formula  space group  system  method  remark  result
cubic CdTe(110) on β-ZrMo$_2$O$_8$(001)  -  -  r2SCAN+rVV10  -  ideal work of separation (W$_{sep}$) 0.359 J m-2; shortest interfacial contact distance 2.27 angstrom; interface dipole potential step ΔV -0.623 eV
LaSi  Cmcm  -  r²SCAN  -  shortest Si–Si bond length 2.50 angstrom; minimum lanthanum–silicon bond distance d$_{min}$ 3.16 angstrom
scheelite-type BaWO$_4$  -  evaluated at temperature T = 600 K  r²SCAN  -  third-order anharmonic force in classically sampled thermal configurations as a percent of the harmonic force 21; percentage of the inverse lifetime of heat-carrying phonons due to four-phonon collisions 18; wave-like tunneling share of κ$_L$ in percent 23
Zr$_3$Bi  P2$_1$/m  -  r²SCAN  -  C46 -4.0 GPa
Ge2SnCl4F4  C2/m  -  vdW-DF-cx  -  m$_h$* (harmonic average over directions) 0.780 m_0; mixing energy relative to Ge$_2$SnF$_8$ and Ge$_2$SnCl$_8$ in the C2/m structure 16.61 meV/atom
LiTlO$_2$  I4$_1$/amd  -  r²SCAN  -  wavenumber ν̃ of the most intense IR line 420 cm⁻¹; integrated molar absorption coefficient of the strongest IR band 1072 km/mol; infrared intensity sum 3009 km/mol; highest infrared-active longitudinal optical mode frequency 552 cm⁻¹
CaNi9Zn2  P4/mbm  -  r²SCAN  -  magnetic moment at the Ca site -0.05 μ_B
C$_{18}$H$_{24}$CdN$_{10}$O$_6$  P$\bar{1}$  electrons in the conduction band  r2SCAN + SOC  The electrons are so heavy that they may hop rather than move in bands, which the calculation assumes  peak relaxation-time-normalized power factor at room temperature 1.0 ×10¹⁰ W/(m K² s); peak relaxation-time-normalized power factor at 600 K 0.73 ×10¹⁰ W/(m K² s); peak relaxation-time-normalized power factor at 900 K 0.52 ×10¹⁰ W/(m K² s)
Nb$_4$MoRu$_3$  Pmmm  -  r²SCAN  -  C44 93.4 GPa; C55 83.6 GPa; C66 76.2 GPa
low-temperature Mg$_2$NiH$_4$  -  -  r2SCAN + SOC  -  relaxation-time-normalized electrical conductivity of the undoped crystal along its most conductive axis at 900 K 0.00019 ×10¹⁸ per Ω m s; intrinsic conductivity per relaxation time σ/τ at 900 K along the second most conductive axis 0.00016 ×10¹⁸ per Ω m s; undoped electrical conductivity over relaxation time along the third principal axis at 900 K 0.00013 ×10¹⁸ per Ω m s
Rb6HgO2  P-31m  -  r2SCAN+rVV10  -  ħω_p 0.99 eV; rms Fermi velocity ⟨v_F²⟩^(1/2) 2.16 ×10⁵ m/s; electrical resistivity times electron MFP 113 ×10⁻¹⁶ Ω m²; ω$_p$,min 0.95 eV; ω$_p$,max 1.02 eV; electrical resistivity times electron mean free path (ρ·λ) for transport along the best axis 107 ×10⁻¹⁶ Ω m²
LiBC$_2$O$_4$F$_2$·2H$_2$O  P2$_1$/c  -  HSE06  -  calculated minimum direct energy gap 5.14 eV; bandgap calculated with spin–orbit coupling (SOC) 5.14 eV
orthorhombic CuTe(001)  -  outermost layer Te, subsurface Cu  r2SCAN+rVV10  -  specific surface energy 0.18 J m-2
cubic RbMgF$_3$  -  electrons in the conduction band  r2SCAN + SOC  -  Seebeck coefficient S at room temperature and doping concentration 1e+18 cm⁻³ -398 μV/K; Seebeck coefficient S at room temperature and doping concentration 1e+19 cm⁻³ -208 μV/K; Seebeck coefficient S at room temperature and doping concentration 1e+20 cm⁻³ -65 μV/K
In$_4$VCl$_6$  P4/mnc  -  r2SCAN+U+rVV10  -  minimum vanadium–chlorine bond distance d$_{min}$ 2.49 angstrom; minimum indium–chlorine bond distance d$_{min}$ 3.00 angstrom
BaTa2O6  P-31m  holes  r2SCAN + SOC  -  max. power factor/τ (Seebeck magnitude ≥ 100 μV/K, T = 300 K) 4.4 ×10¹⁰ W/(m K² s)
MgCdTeSe  R3m  -  r2SCAN+rVV10  -  root-mean-square displacement of selenium along the c axis at 298 K 0.129 angstrom; rms vibrational amplitude of selenium in a direction perpendicular to c at 298 K 0.122 angstrom
OsRuRh$_8$  P2/m  -3% equibiaxial strain in (100)  revTPSS  doubtful: the average over energy may be far from the value at the Fermi level itself, and can even change the other way  DOS within ~0.2 eV of E$_F$ 1.107 states/eV per atom
P63/mmc TaS2(0001) on R-3m Bi2Se3(0001)  -  -  r2SCAN+rVV10 with HSE06 band edges  this method failed a lab check: a barrier's change between two metals on one substrate  hole barrier height 0.185 eV
Ag4Zn2Ga  Cmmm  -  r²SCAN  -  ⟨V$_{Bader}$⟩(Ag) 19.2 Å^3; ⟨V$_{Bader}$⟩(Zn) 13.5 Å^3; ⟨V$_{Bader}$⟩(Ga) 15.2 Å^3
Mg$_2$(AsO$_4$)F  Cc  -  r²SCAN  signs depend on the cell's orientation  electro-optic coefficient r$_{53}$ 0.14 pm/V; electro-optic coefficient r$_{62}$ -0.12 pm/V; electro-optic coefficient r$_{51}$ 0.08 pm/V; electro-optic coefficient r$_{42}$ -0.03 pm/V
La$_2$VIr$_4$Si$_3$  P$\bar{4}$m2  neutral native Ir interstitial ($\mathrm{Ir_{i}}$), supercell size: 30 atoms  r²SCAN  -  DOS within ~0.4 eV of E$_F$ 0.516 states/eV per atom; highest spin moment of any atom 0.974 μ_B
CdZn$_4$Se$_5$  R3m  In dopant on a Cd site (InCd), growth conditions giving the lowest defect formation energy  r2SCAN with HSE06 band edges  -  E$_f$(q = +1, E$_F$ = E$_{VBM}$) -1.16 eV; E$_f$(q = 0, E$_F$ = E$_{VBM}$) 0.72 eV; E$_f$(q = -1, E$_F$ = E$_{VBM}$) 3.14 eV
Ni$_7$Ge  Fm$\bar{3}$m  neutral Ni-site vacancy (VNi), lattice site 24d, (x, y, z) = (0, 0.25, 0.25), μ_Ni at the Ni-rich limit  r²SCAN  -  defect formation enthalpy ΔH$_f$ 1.30 eV
kravtsovite (PdAg$_2$S)  -  -  PBEsol  -  compression modulus 102 GPa
RaB$_2$O$_4$  Pbcn  -  r²SCAN  -  E above hull 23 meV/atom; cohesive energy per atom 6.43 eV per atom; calculated density 4.90 g/cc; heat of formation with spin-orbit effects included -2.828 eV per atom
MnRuP4  P2/m  -  r²SCAN  -  total magnetic moment per atom 0.32 μ_B/atom
Sr4S3O  C2/m  -  PBEsol  -  lowest optical phonon frequency at Γ (imaginary shown as negative) 20.38 cm⁻¹; ε$_∞$ (isotropic average) 4.846; static refractive index n(0) averaged over directions 2.201
Sr2Ag5Ga3  P-4m2  -  r²SCAN  -  reflectivity at 450 nm 65 %; reflectivity at 550 nm 69 %; reflectivity at 633 nm 69 %; reflectivity at 650 nm 68 %
RePdP$_2$  P2/m  -  r2SCAN+rVV10  -  V/N 14.7 Å³/atom
CaAgSb  P6$_3$mc  -  PBEsol  -  formation energy -0.73 eV per atom
Nb$_2$Ni$_4$Al$_3$Ge$_3$  I4/mmm  P = 10 GPa  r²SCAN  -  DOS within ~0.4 eV of E$_F$ 0.303 states/eV per atom